Computed values

crystal; symmetry; functional; result
Nb4W5; I4/mmm; r2SCAN; volume of the conventional unit cell (Z = 2) 300.5 Å³
TbGa3; Pm-3m; r2SCAN; volume of the unit cell (Z = 1) 76.52 Å³